Computed values

cubic Ba2CdSeO6 [Fm-3m] / MACE-MPA-0+D3(BJ) (machine-learned potential) / unit cell volume 558.2 Å³ / number of formula units Z 4